DFT results

Calculations on RhSbS₄ (C2/m) with r²SCAN+rVV10 yield an electrons per atom (filled shells, Rh 4d) of 7.8, a band centre from the valence band top (filled shells, Rh 4d) of -2.48 eV, an electrons per atom (filled shells, Sb 5s) of 1.5, a band centre from the valence band top (filled shells, Sb 5s) of -10.02 eV, an electrons per atom (filled shells, Sb 5p) of 2.4 and an electrons per atom (filled shells, S 3p) of 4.4.
Calculations on Y₅Al (C2/m) with DFT-r2SCAN (remark: metallic, and in good metals electrons carry most of the heat) yield a bulk over shear modulus of 1.59, a longitudinal sound speed of 4.37 km/s, a transverse sound speed of 2.56 km/s, a mean sound speed of 2.84 km/s, a Debye temperature of 271 K and a minimum lattice thermal conductivity of 0.54 W/(m K).
Calculations on MnAs₂O₄ (P2₁/c) with r²SCAN+U yield a net magnetic moment of 0.0 μB/atom.
With r²SCAN with HSE06 band edges, we obtain for a Cl_{O} center in zircon-type yttrium phosphate (in the growth environment that most promotes this defect) a formation energy with Fermi level at valence band top (charge +1) of -0.95 eV, a formation energy with Fermi level at valence band top (charge 0) of 3.93 eV and a formation energy with Fermi level at valence band top (charge -1) of 8.04 eV.
Calculations on Zn₂(O₂)F₄ (Cm) with r²SCAN+rVV10 yield an electron mass (along a) of 2.9 m_e and an electron mass (along b) of 6.4 m_e.
With DFT-r2SCAN, we obtain for GdFe₂Ge₂ (I4/mmm) an interband ε2 (3 eV) of 11 and an interband ε2 (5 eV) of 8.4.
Calculations on a Pr_{Mg} center in Mg₃WN₄ (Pmn2₁) (Wyck. 2a, frac. coords. 0 0.16 0, most defect-favoring growth limit) with r²SCAN with HSE06 band edges yield a formation energy with Fermi level in mid gap of 0.75 eV.
Calculations on CrHfAs₂ (P-3m1) (-1% (0001) biaxial strain) with PBEsol+DMFT yield a calculated band gap of 0.0 eV.